First-principles data

PET-MAD, harmonic, on a structure that the potential relaxed and DFT didn't run on monoclinic NbN2 (C2/m) finished: upper edge divided by lower edge of the lowest-frequency gap in the phonon spectrum computed with a machine-learning force field (1 without a gap) = 1.04, MLIP zero-point energy E_ZPE = 79.3 meV atom⁻¹, vibrational entropy at 298 K by a learned potential = 44.7 J/(mol K)
r2SCAN meta-GGA run on orthorhombic LaAuOTe (Cmme) finished: Cv (T = 50 K) = 42.8 J/(mol K), Cv (T = 100 K) = 67.2 J/(mol K), Cv (T = 200 K) = 86.4 J/(mol K), Cv (T = 298 K) = 92.8 J/(mol K), Cv (T = 600 K) = 98.0 J/(mol K), Cv (T = 1000 K) = 99.2 J/(mol K)
r2SCAN meta-GGA run on monoclinic CoNi (C2/m) finished: energy above the hull (EAH) = 34 meV atom⁻¹, atomization energy per atom = 4.68 eV/atom, DOS at E_F = 0.84 per eV per atom, unrenormalized Sommerfeld coefficient γ_0 = 3.98 mJ/(mol K²), calculated density = 9.20 g/cm3
PBEsol+DMFT run on tetragonal Mn2RuGaN (P4/mmm) finished: γ_el = 75.40 mJ/(mol K²)